(100)-oriented Heusler Rh$_{2}$CuSn surface, outermost layer half a plane of CuSn, subsurface 2 Rh
functional: r2SCAN
outer atoms move out from slab middle (Cu): -0.14 Å
outer atoms move out from slab middle (Sn): -0.22 Å

CaSb2 in P21/m, (001) surface, ending in Sb over Ca
functional: r2SCAN+rVV10
outer atoms move out from slab middle (Sb): -0.29 Å

(010)-oriented orthorhombic Mg$_{5}$In$_{2}$ surface in Ibam, outermost layer half a plane of Mg, subsurface Mg and In
functional: r2SCAN
outer atoms move out from slab middle (Mg): -0.20 Å

(11-20)-oriented rhombohedral cadmium monosulfide surface in R3m, outermost layer CdS, subsurface CdS
functional: r2SCAN+rVV10
outer atoms move out from slab middle (Cd): -0.45 Å
outer atoms move out from slab middle (S): 0.16 Å

(101)-oriented tetragonal MgZr$_{2}$Ti surface in P4/mmm, outermost layer half a plane of Ti, subsurface Zr
functional: r2SCAN
outer atoms move out from slab middle (Ti): -0.20 Å

(131)-oriented monoclinic Y$_{6}$PtSe$_{5}$ surface in C2/m, outermost layer Y$_{6}$PtSe$_{5}$, subsurface Y$_{6}$PtSe$_{5}$
functional: r2SCAN
outer atoms move out from slab middle (Pt): -0.08 Å

(01-12)-oriented delafossite copper tantalum nitride surface, outermost layer N, subsurface CuTa
functional: r2SCAN
outer atoms move out from slab middle (N): -0.10 Å

(110)-oriented tetragonal Ca$_{4}$ScZn$_{5}$ surface in P4/mmm, outermost layer Ca$_{4}$ScZn$_{5}$, subsurface Ca$_{4}$ScZn$_{5}$
functional: r2SCAN
outer atoms move out from slab middle (Ca): 0.20 Å
outer atoms move out from slab middle (Sc): -0.29 Å
outer atoms move out from slab middle (Zn): -0.19 Å

(31-1)-oriented monoclinic Sr$_{2}$ZnRuO$_{6}$ surface in C2/m, outermost layer O, subsurface O
functional: r2SCAN
outer atoms move out from slab middle (O): -0.17 Å

(10-11)-oriented rhombohedral Sr$_{3}$Ag$_{2}$Al$_{7}$ surface in R-3m, outermost layer half a plane of Sr, subsurface Al, Sr and Ag
functional: r2SCAN
outer atoms move out from slab middle (Sr): -0.23 Å

(010)-oriented orthorhombic MnRu$_{6}$Si$_{5}$ surface in Cmmm, outermost layer Ru$_{2}$Si$_{2}$, subsurface MnRu$_{2}$Si
functional: r2SCAN
outer atoms move out from slab middle (Ru): -0.10 Å

(21-30)-oriented hexagonal zirconium(III) iodide surface in P6$_{3}$/mcm, outermost layer 0.5 I (out of ZrI), subsurface half a plane of I, half a plane of I, ZrI$_{0.5}$ (out of ZrI) and I
functional: r2SCAN+rVV10
outer atoms move out from slab middle (I): 0.00 Å

(101)-oriented L10 VPt surface, outermost layer VPt, subsurface VPt
functional: r2SCAN
outer atoms move out from slab middle (Pt): -0.03 Å
outer atoms move out from slab middle (V): -0.01 Å

(0001)-oriented rhombohedral TiMoC$_{2}$ surface in R-3m, outermost layer half a plane of Ti, subsurface C
functional: r2SCAN
outer atoms move out from slab middle (Ti): -0.30 Å

Bi2AlSe2BrCl4 in P-1, (101) surface, ending in half a plane of Br over Cl
functional: r2SCAN+rVV10
outer atoms move out from slab middle (Br): 0.07 Å

(100)-oriented tetragonal RuNbO$_{4}$ surface in I4$_{1}$md, outermost layer O, subsurface O and Ru$_{2}$Nb$_{2}$O$_{4}$
functional: r2SCAN
outer atoms move out from slab middle (O): 0.12 Å

CaBi2O6 in P42/mnm, (101) surface, ending in half a plane of O over half a plane of Ca, half a plane of O and BiO
functional: r2SCAN
outer atoms move out from slab middle (O): 0.03 Å

BaSn2 in P-3m1, (01-11) surface, ending in Sn over Ba
functional: r2SCAN
outer atoms move out from slab middle (Sn): 0.12 Å

(110)-oriented orthorhombic Mg$_{2}$PdO$_{4}$ surface in Cmmm, outermost layer half a plane of Mg, subsurface 2 O
functional: r2SCAN
outer atoms move out from slab middle (Mg): -0.37 Å

Li9Al4Sn5 in P-3m1, (10-11) surface, ending in half a plane of Li over Sn
functional: r2SCAN
outer atoms move out from slab middle (Li): 0.79 Å

åkermanite (dicalcium magnesium disilicate), (100) surface, outermost layer O, subsurface Ca
functional: r2SCAN
outer atoms move out from slab middle (O): -0.25 Å

(100)-oriented tetragonal TiTaGe$_{2}$Sb$_{2}$ surface in P4mm, outermost layer half a plane of TiGeSb, subsurface TaGeSb
functional: r2SCAN
outer atoms move out from slab middle (Ti): -0.21 Å
outer atoms move out from slab middle (Sb): 0.00 Å
outer atoms move out from slab middle (Ge): 0.00 Å

BaBi2B4O10 in P21/c, (010) surface, ending in O (out of BaBO2) over half a plane of O, O, BaBO (out of BaBO2) and B
functional: r2SCAN
outer atoms move out from slab middle (O): 0.00 Å

(10-10)-oriented hexagonal TiNb$_{3}$S$_{6}$ surface in P6$_{3}$22, outermost layer half a plane of Nb$_{2}$S$_{4}$, subsurface TiNb$_{2}$S$_{4}$
functional: r2SCAN
outer atoms move out from slab middle (S): 0.09 Å
outer atoms move out from slab middle (Nb): -0.28 Å

NbCo2B in P21/c, (001) surface, ending in Nb over B
functional: r2SCAN
outer atoms move out from slab middle (Nb): -0.20 Å

(110)-oriented orthorhombic Ca$_{3}$CrN$_{3}$ surface in Cmcm, outermost layer Ca, subsurface N and Ca
functional: r2SCAN
outer atoms move out from slab middle (Ca): 0.08 Å

(001)-oriented orthorhombic Rb$_{2}$AgNbS$_{4}$ surface in Fddd, outermost layer Rb, subsurface 2 S
functional: r2SCAN+rVV10
outer atoms move out from slab middle (Rb): -0.08 Å